According to PBEsol+DMFT, SnRu3Cr2 (P4/mmm) (constrained to the Cr2Ru3Al lattice) has an electronic heat capacity coefficient of 44.070 mJ/(mol K²).

At the PBEsol+DMFT level, CoW5 (Cmmm) shows an electronic heat capacity coefficient of 41.046 mJ/(mol K²).

At the PBEsol+DMFT level, ZrV4S10 (P-3m1) shows an electronic heat capacity coefficient of 71.88 mJ/(mol K²).

According to PBEsol+DMFT, W2TiZrSi2 (P4mm) has an electronic heat capacity coefficient of 9.990 mJ/(mol K²).

According to PBEsol+DMFT, ReV3Ta2 (R-3m) has an electronic heat capacity coefficient of 7.086 mJ/(mol K²).

At the PBEsol+DMFT level, PtCo3 (P-6m2) shows an electronic heat capacity coefficient of 82.40 mJ/(mol K²).

According to PBEsol+DMFT, molybdenum diphosphide (MoP2) (P6/mmm) has an electronic heat capacity coefficient of 5.286 mJ/(mol K²).

According to PBEsol+DMFT, AlTi4C2N3 (R3m) has an electronic heat capacity coefficient of 7.54 mJ/(mol K²).